Mg2Te3O8 [C2/c], at 300 K
functional: r2SCAN meta-GGA
phonon frequency at 50% of cumulative κ_lat (grain size 100 nm): 55 cm^-1
phonon frequency at 90% of cumulative κ_lat (grain size 100 nm): 264 cm^-1

AuPd [P-6m2]
functional: PBEsol+SOC
density of electronic states g(E) within roughly 0.2 eV on either side of the Fermi level: 0.653 states/eV per atom

Mg6Be24Se25S5 [Pm]
functional: HSE06 hybrid DFT
calculated electronic band gap: 2.17 eV

Hf4Ni15Sn [P4/mmm]
functional: r2SCAN meta-GGA
density of states at the Fermi level with spin-orbit coupling: 0.10 per eV per atom

Pb(111) in contact with Ta-terminated TaN(0001) (ε-TaN type)
functional: r2SCAN+rVV10
work of separation W_sep: 3.05 J m-2
interfacial work of adhesion (bounded above by 2γ of the metal): 0.931 J m-2
wetting angle: 0 °
film–substrate separation: 2.24 Å

rock salt RaS
functional: r2SCAN+rVV10
average volume per atom: 35.7 Å³ per atom

C8H14I2N2 [Cmce]
functional: r2SCAN+rVV10
calculated electronic band gap: 1.08 eV

H5As3O10 [P-1]
functional: r2SCAN+rVV10
remark: has imaginary modes; without LO-TO splitting
highest phonon wavenumber at q = 0 (without LO–TO splitting): 3485 cm^-1

Rb2(O2)Br2 [P-3m1]
functional: r2SCAN+rVV10
absolute value of eQV_zz/h at the bromine nucleus: 2.55 MHz
highest nuclear quadrupole resonance frequency of bromine: 1.28 MHz
oxygen electric field gradient (Vzz): 14.7 ×10²¹ V/m²
asymmetry parameter of the electric field gradient at O: 0.00
absolute value of eQV_zz/h at the oxygen nucleus: 9.08 MHz
highest nuclear quadrupole resonance frequency of oxygen: 2.72 MHz

C5H6N2O5 [P-1]
functional: HSE06+D3(BJ)
calculated min. direct gap: 3.727 eV
harmonic mean of the directional hole effective masses: 2.080 m0

KH3Se2O6 [Pbcn]
functional: AM05
average volume per atom: 14.6 Å³ per atom

Cd0.5Mg0.5S0.4375Se0.5625/HgCdS (62.5% Hg) heterojunction, coherently strained to (001)-oriented Zn0.0625Mg0.9375Se
functional: HSE06 + spin-orbit coupling
conduction band offset Ec(Hg0.625Cd0.375S) − Ec(Cd0.5Mg0.5S0.4375Se0.5625): -1.243 eV
valence band offset Ev(Cd0.5Mg0.5S0.4375Se0.5625) − Ev(Hg0.625Cd0.375S): -0.450 eV
calculated band gap of Cd0.5Mg0.5S0.4375Se0.5625: 2.608 eV
calculated band gap of Hg0.625Cd0.375S: 0.914 eV